Calculations on AlB2N2P [No. 119] with DFT-LDA yield a unit-cell volume (12 atoms) of 109.5 Å³ and a volume per atom of 9.123 Å³.
Calculations on In2AlP2Sb [No. 119] with PET-MAD-S 1.6 (machine-learned potential) yield a volume of the unit cell of 318.0 Å³ and a number of atoms in the cell of 12.
With GGA-PBE, we obtain for Ge3C [No. 156] a cell volume V (Z = 1) of 70.80 Å³.
Calculations on PrPtNiGa2 [No. 14] with GGA-PBE yield a unit cell volume of 384.6 Å³ and a number of formula units Z of 4.
With rVV10, we obtain for Ge2Bi2S5 [No. 164] a unit cell volume (9 atoms) of 218.4 Å³.
With GGA-PBEsol, we obtain for CaMgOS [No. 160] a unit cell volume (hexagonal axes, Z = 3) of 185.5 Å³.
With GGA-PBEsol, we obtain for Ba3TaNbO8 [No. 160] a unit cell volume (hexagonal axes, Z = 3) of 673.2 Å³.
With MACE-MPA-0 (machine-learned potential), we obtain for cesium strontium chloride [No. 63] a unit cell volume of 722.6 Å³, a number of formula units Z of 4 and a volume per atom of 36.13 Å³.
Calculations on CuNiSe4 [C2/m] with r²SCAN yield a unit cell volume (12 atoms) of 222.0 Å³.
Calculations on magnesium diazide [No. 141] with r²SCAN yield a cell volume (Z = 4) of 1557 Å³ and a volume per atom of 55.60 Å³.
With DFT-LDA, we obtain for GeBi2Te4 [No. 166] a unit-cell volume (hexagonal axes, Z = 3) of 643.3 Å³.
With r²SCAN, we obtain for IrPt2B2 [No. 194] a cell volume V of 120.3 Å³ and a number of atoms in the cell of 10.
With r2SCAN+rVV10, we obtain for Cs2TaI6 [No. 225] a cell volume (Z = 4) of 1511 Å³.
Calculations on Nb7Ga [No. 229] with r²SCAN yield a cell volume V (16 atoms) of 282.4 Å³.
Calculations on GeSiO3 [Amm2] with GGA-PBEsol yield a volume of the unit cell (10 atoms) of 115.3 Å³.
Calculations on Mn7S2Te5 [R3m] with MACE-MPA-0 (machine-learned potential) yield a unit cell volume (hexagonal axes) of 1255 Å³ and a number of atoms in the cell of 42.
With r²SCAN, we obtain for KCaBO3 [No. 194] a unit cell volume of 161.4 Å³ and a number of atoms in the cell of 12.
With r²SCAN, we obtain for Ca5Rh12Ga7 [R-3m] a conventional cell volume (hexagonal axes, 72 atoms) of 1238 Å³.
With rev-vdW-DF2, we obtain for EuGe2-type calcium disilicide [No. 164] a volume of the unit cell of 63.60 Å³ and a number of formula units Z of 1.
With HSE, we obtain for Sc2N [No. 186] a unit cell volume of 95.71 Å³ and a number of atoms in the cell of 6.
With rVV10, we obtain for carbon [No. 69] a conventional cell volume of 72.01 Å³, a number of atoms in the cell of 8 and a volume per atom of 9.002 Å³.
With GGA-PBEsol, we obtain for GaAlP2 [No. 25] a volume of the unit cell of 243.5 Å³ and a number of formula units Z of 3.
With PET-OMAD-S (machine-learned potential), we obtain for TiTa2MoAl8 [No. 44] a cell volume V of 371.8 Å³, a number of atoms in the cell of 24 and a volume per atom of 15.49 Å³.
Calculations on Mg3SbP [P21212] with r2SCAN+rVV10 yield a unit-cell volume of 1004 Å³ and a number of atoms in the cell of 40.
Calculations on CoPt [No. 11] with GGA-PBEsol yield a conventional cell volume of 51.78 Å³ and a number of atoms in the cell of 4.
With r2SCAN+rVV10, we obtain for ytterbium dibromide [No. 60] a conventional cell volume of 380.6 Å³ and a number of atoms in the cell of 12.
With MACE-MPA-0 (machine-learned potential), we obtain for InBSb2 [No. 156] a unit cell volume (12 atoms) of 302.7 Å³.
Calculations on PtSi3 [R-3m] with r²SCAN yield a cell volume (hexagonal axes, Z = 6) of 430.8 Å³ and a volume per atom of 17.95 Å³.
Calculations on Nb4AuC2S [No. 187] with r2SCAN+D3(BJ) yield a cell volume of 113.4 Å³, a number of formula units Z of 1 and a volume per atom of 14.17 Å³.
Calculations on LiAg2VO4 [No. 9] with r²SCAN yield a volume of the conventional unit cell (Z = 4) of 432.0 Å³.
Calculations on ordered SnS1.5Te0.5 [No. 164] with optPBE-vdW yield a volume of the unit cell (12 atoms) of 322.9 Å³.
Calculations on HgP2Br2 [No. 4] with r2SCAN+rVV10 yield a unit cell volume of 553.6 Å³ and a number of formula units Z of 4.